First-principles data

[DFT (r2SCAN)] Cd4S3Se in Cm: ⟨d_NN⟩ (Cd site, 4-fold coordination) = 2.574 angstrom